Simulation summary

| compound | method | remark | result |
|---|---|---|---|
| BiScO3/SrHfO3 on SrHfO3(001) | a dielectric-dependent hybrid+SOC | this method failed a lab check: barrier for electrons | barrier height for electrons going from BiScO3 to SrHfO3 1.878 eV |
| GaAs–Al0.5Ga0.5As0.1875P0.8125 heterointerface on GaAs(001) | HSE06+SOC | - | barrier height for electrons going from GaAs to Al0.5Ga0.5As0.1875P0.8125 -0.0390 eV; barrier height for holes going from GaAs to Al0.5Ga0.5As0.1875P0.8125 0.531 eV; calculated energy gap of GaAs 1.30 eV; calculated energy gap of Al0.5Ga0.5As0.1875P0.8125 1.80 eV |
| AlAs–GaAs1−xPx (x = 0.75) heterointerface on GaAs(001) | HSE06+SOC | - | barrier height for electrons going from AlAs to GaAs0.25P0.75 0.056 eV; barrier height for holes going from AlAs to GaAs0.25P0.75 -0.377 eV; calculated energy gap of AlAs 1.971 eV; calculated energy gap of GaAs0.25P0.75 1.650 eV |
| Hg0.0625Cd0.9375S/Hg0.375Zn0.625Se on Hg0.0625Cd0.9375S(001) | HSE06+SOC | - | barrier height for electrons going from Hg0.0625Cd0.9375S to Hg0.375Zn0.625Se -0.127 eV; barrier height for holes going from Hg0.0625Cd0.9375S to Hg0.375Zn0.625Se -0.738 eV; calculated energy gap of Hg0.0625Cd0.9375S 1.98 eV; calculated energy gap of Hg0.375Zn0.625Se 1.11 eV |
| Al0.3125Ga0.6875N/In0.125Al0.875N on GaN(0001) | HSE06+SOC | - | barrier height for electrons going from Al0.3125Ga0.6875N to In0.125Al0.875N 0.301 eV; calculated energy gap of Al0.3125Ga0.6875N 3.795 eV; calculated energy gap of In0.125Al0.875N 4.338 eV |
| β-Ga2O3–β-(AlxGa1−x)2O3 (x = 0.375) heterointerface on β-Al0.5In0.25Ga1.25O3(001) | a dielectric-dependent hybrid+SOC | - | barrier height for electrons going from β-Ga2O3 to β-Al0.75Ga1.25O3 0.619 eV; calculated energy gap of β-Ga2O3 4.972 eV; calculated energy gap of β-Al0.75Ga1.25O3 5.611 eV |
| In0.25Al0.0625Ga0.6875As–In0.25Ga0.75As0.3125P0.6875 heterointerface on AlAs0.875P0.125(001) | HSE06+SOC | - | barrier height for electrons going from In0.25Al0.0625Ga0.6875As to In0.25Ga0.75As0.3125P0.6875 0.327 eV; barrier height for holes going from In0.25Al0.0625Ga0.6875As to In0.25Ga0.75As0.3125P0.6875 0.343 eV; calculated energy gap of In0.25Al0.0625Ga0.6875As 1.06 eV; calculated energy gap of In0.25Ga0.75As0.3125P0.6875 1.73 eV |
| Ge–Si1−xGex (x = 0.8125) heterointerface on Ge(001) | HSE06+SOC | - | barrier height for electrons going from Ge to Si0.1875Ge0.8125 -0.009 eV; barrier height for holes going from Ge to Si0.1875Ge0.8125 0.117 eV; calculated energy gap of Ge 0.716 eV; calculated energy gap of Si0.1875Ge0.8125 0.824 eV |
| Zn0.0625Cd0.8125Mg0.125Te–Hg0.5625Cd0.3125Mg0.125Te heterointerface on CdTe(110) | HSE06+SOC | - | barrier height for electrons going from Zn0.0625Cd0.8125Mg0.125Te to Hg0.5625Cd0.3125Mg0.125Te -0.654 eV; barrier height for holes going from Zn0.0625Cd0.8125Mg0.125Te to Hg0.5625Cd0.3125Mg0.125Te -0.271 eV; calculated energy gap of Zn0.0625Cd0.8125Mg0.125Te 1.432 eV; calculated energy gap of Hg0.5625Cd0.3125Mg0.125Te 0.507 eV |
| BaZrxSn1−xO3 (x = 0.75)–LaInO3 heterointerface on BaZr0.75Sn0.25O3(001) | a dielectric-dependent hybrid+SOC | this method failed a lab check: barrier for electrons | barrier height for electrons going from BaZr0.75Sn0.25O3 to LaInO3 -0.394 eV |
| MgS0.3125Se0.5625Te0.125–InP heterointerface on InP(110) | HSE06+SOC | this method failed a lab check: barrier for electrons | barrier height for electrons going from MgS0.3125Se0.5625Te0.125 to InP -0.745 eV |
| In0.1875Al0.8125As0.125Sb0.875/GaSb on InAs(001) | HSE06+SOC | - | barrier height for electrons going from In0.1875Al0.8125As0.125Sb0.875 to GaSb -0.383 eV; barrier height for holes going from In0.1875Al0.8125As0.125Sb0.875 to GaSb -0.379 eV; calculated energy gap of In0.1875Al0.8125As0.125Sb0.875 1.372 eV; calculated energy gap of GaSb 0.610 eV |
| InxGa1−xAs (x = 0.6875)–InAs1−xPx (x = 0.5625) heterointerface on InP(001) | HSE06+SOC | - | barrier height for electrons going from In0.6875Ga0.3125As to InAs0.4375P0.5625 0.207 eV; barrier height for holes going from In0.6875Ga0.3125As to InAs0.4375P0.5625 0.212 eV; calculated energy gap of In0.6875Ga0.3125As 0.477 eV; calculated energy gap of InAs0.4375P0.5625 0.896 eV |
| LaYO3–BaZrO3 heterointerface on LaYO3(001) | a dielectric-dependent hybrid+SOC | this method failed a lab check: barrier for electrons | barrier height for electrons going from LaYO3 to BaZrO3 -1.92 eV |
| Ge–Si1−xGex (x = 0.8125) heterointerface on Si0.5Ge0.5(110) | HSE06+SOC | - | barrier height for electrons going from Ge to Si0.1875Ge0.8125 0.0294 eV; barrier height for holes going from Ge to Si0.1875Ge0.8125 0.198 eV; calculated energy gap of Ge 0.548 eV; calculated energy gap of Si0.1875Ge0.8125 0.776 eV |
| In0.0625Al0.75Ga0.1875N–AlN heterointerface on Al0.25Ga0.75N(0001) | HSE06+SOC | - | barrier height for electrons going from In0.0625Al0.75Ga0.1875N to AlN 0.709 eV; calculated energy gap of In0.0625Al0.75Ga0.1875N 4.399 eV; calculated energy gap of AlN 5.217 eV |
| InxAl1−xP (x = 0.5625)–AlAs heterointerface on AlAs(001) | HSE06+SOC | - | barrier height for electrons going from In0.5625Al0.4375P to AlAs -0.069 eV; barrier height for holes going from In0.5625Al0.4375P to AlAs -0.137 eV; calculated energy gap of In0.5625Al0.4375P 2.198 eV; calculated energy gap of AlAs 1.992 eV |
| Al0.4375Ga0.5625N/Al0.125Ga0.875N on AlN(0001) | HSE06+SOC | - | barrier height for electrons going from Al0.4375Ga0.5625N to Al0.125Ga0.875N -0.386 eV; calculated energy gap of Al0.4375Ga0.5625N 4.265 eV; calculated energy gap of Al0.125Ga0.875N 3.584 eV |
| Cd0.375Mg0.625S0.125Te0.875–HgxMg1−xTe (x = 0.5625) heterointerface on CdTe(001) | HSE06+SOC | - | barrier height for electrons going from Cd0.375Mg0.625S0.125Te0.875 to Hg0.5625Mg0.4375Te -0.674 eV; barrier height for holes going from Cd0.375Mg0.625S0.125Te0.875 to Hg0.5625Mg0.4375Te -0.376 eV; calculated energy gap of Cd0.375Mg0.625S0.125Te0.875 2.019 eV; calculated energy gap of Hg0.5625Mg0.4375Te 0.968 eV |
| SrSnO3–LaScO3 heterointerface on SrSnO3(001) | a dielectric-dependent hybrid+SOC | this method failed a lab check: barrier for electrons | barrier height for electrons going from SrSnO3 to LaScO3 2.541 eV |
| BaZrO3/SrZrO3 on SrZrO3(001) | a dielectric-dependent hybrid+SOC | this method failed a lab check: barrier for electrons | barrier height for electrons going from BaZrO3 to SrZrO3 0.523 eV |
| Al0.6875Ga0.3125As/In0.5625Ga0.4375P on GaAs(001) | HSE06+SOC | - | barrier height for electrons going from Al0.6875Ga0.3125As to In0.5625Ga0.4375P -0.186 eV; barrier height for holes going from Al0.6875Ga0.3125As to In0.5625Ga0.4375P 0.067 eV; calculated energy gap of Al0.6875Ga0.3125As 1.954 eV; calculated energy gap of In0.5625Ga0.4375P 1.835 eV |
| InxGa1−xAs (x = 0.625)–InxAl1−xP (x = 0.5625) heterointerface on InP(001) | HSE06+SOC | - | barrier height for electrons going from In0.625Ga0.375As to In0.5625Al0.4375P 0.761 eV; barrier height for holes going from In0.625Ga0.375As to In0.5625Al0.4375P 0.542 eV; calculated energy gap of In0.625Ga0.375As 0.536 eV; calculated energy gap of In0.5625Al0.4375P 1.84 eV |
| MgS0.125Se0.0625Te0.8125–MgTe heterointerface on MgS0.125Se0.0625Te0.8125(001) | HSE06+SOC | - | barrier height for electrons going from MgS0.125Se0.0625Te0.8125 to MgTe 0.254 eV; barrier height for holes going from MgS0.125Se0.0625Te0.8125 to MgTe -0.101 eV; calculated energy gap of MgS0.125Se0.0625Te0.8125 2.87 eV; calculated energy gap of MgTe 3.02 eV |